crystal	symmetry	method	result
RbTaMoO6	Imma	r2SCAN meta-GGA	m_h* (∥ b) 1.3 m_0; hole mass parallel to the c-axis 2.5 m_0; effective hole mass parallel to a 4.4 m_0
Cu2PdCl4	I4/m	r2SCAN meta-GGA	m* of holes parallel to the (001) plane 6.7 m_0; hole mass parallel to the c-axis 7.6 m_0
rhombohedral calcium orthovanadate	R-3m	r2SCAN meta-GGA	m* of holes parallel to the (001) plane 1.7 m_0; hole mass parallel to the c-axis 20 m_0
LuNb3(PO4)6	R3	r2SCAN meta-GGA	m* of holes parallel to the (001) plane 42 m_0; hole mass parallel to the c-axis 13 m_0
triclinic Zn3Mn2Ta4O16	P1	r2SCAN+U	hole effective mass at 7° from the b axis 5.8 m_0; effective mass of holes at an angle of 6° to [10−1] 22 m_0
orthorhombic FrMnVF6	Imma	r2SCAN+U	hole mass parallel to the c-axis 5.0 m_0; effective hole mass parallel to a 9.5 m_0; m_h* (∥ b) 9.7 m_0
monoclinic Eu2(C4O4)2(C2O4)·4H2O	P2_1/c	r2SCAN+rVV10	m_h* (∥ b) 13 m_0; effective hole mass along a direction tilted 13° from the normal to the a–b plane 13 m_0; m_h at 13° to [100] 16 m_0
monoclinic Rb2Sc2SnS6	C2/m	r2SCAN+rVV10	m_h* (∥ b) 0.68 m_0; effective hole mass parallel to a 0.96 m_0; hole effective mass perpendicular to the ab plane 45 m_0
Cs2RbF3	Immm	r2SCAN meta-GGA	m_h* (∥ b) 0.86 m_0; effective hole mass parallel to a 11 m_0; hole mass parallel to the c-axis 21 m_0
orthorhombic CsAmMo2O8	Pccm	r2SCAN meta-GGA	effective hole mass parallel to a 23 m_0
NaLa2InSe4	P2/m	r2SCAN+rVV10	effective hole mass along a direction tilted 18° from the normal to the a–b plane 0.26 m_0; m_h* (∥ b) 0.34 m_0; m_h at 18° to [100] 0.45 m_0
rhombohedral LiSc3Pu3S8	R-3m	r2SCAN meta-GGA	m* of holes parallel to the (001) plane 19 m_0; hole mass parallel to the c-axis 16 m_0